| Formula | Space group | Theory | Result |
|---|---|---|---|
| rubidium indium sulfide (RbInS$_{2}$) | C2/c, no. 15 | HSE06 | unit cell volume 1951 Å³; number of atoms in the cell 64 |
| Li2Lu2Cu2P3 | P-3m1 | r2SCAN | volume of the unit cell (9 atoms) 139.7 Å³; volume per atom 15.52 Å³ |
| cobalt nickel boride (Co$_{3}$Ni$_{5}$B$_{8}$) | Cm, no. 8 | PET-OMat-S (machine-learned potential) | unit cell volume 253.4 Å³; number of formula units Z 2; volume per atom 7.920 Å³ |
| Sr3Cu4Au2 | C2/m | r2SCAN | volume of the conventional unit cell 417.4 Å³; number of atoms in the cell 18; volume per atom 23.19 Å³ |
| osmium oxide (OsO$_{4}$) | C2/c, no. 15 | PET-MAD (a learned potential that was trained on r2SCAN), at its own relaxed structure and not DFT's | conventional cell volume 331.2 Å³; number of formula units Z 4; volume per atom 16.56 Å³ |
| orthorhombic perovskite ScAlO$_{3}$ | - | r2SCAN | unit-cell volume 185.6 Å³; number of atoms in the cell 20 |
| rubidium lead hydride (RbPbH$_{2}$) | C2, no. 5 | r2SCAN+SOC | unit-cell volume (16 atoms) 479.6 Å³; volume per atom 29.97 Å³ |
| O | P4$_{2}$/mnm, no. 136 | rVV10 | cell volume 69.89 Å³; number of atoms in the cell 4; volume per atom 17.47 Å³ |
| intermetallic TiNb$_{3}$Cu$_{2}$Al$_{6}$ | R3m, no. 160 | r2SCAN+D3(BJ)-ATM | unit cell volume (hexagonal axes) 536.8 Å³; number of atoms in the cell 36 |
| niobium molybdenum oxide (NbMo$_{2}$O$_{6}$) | P4$_{2}$/mnm, no. 136 | r2SCAN | volume of the unit cell 205.2 Å³; number of formula units Z 2; volume per atom 11.40 Å³ |
| WOCl4 | I4 | LAK | volume of the unit cell (12 atoms) 285.7 Å³; volume per atom 23.81 Å³ |
| intermetallic BaAu | Pnma, no. 62 | PBEsol | volume of the conventional unit cell (8 atoms) 254.1 Å³ |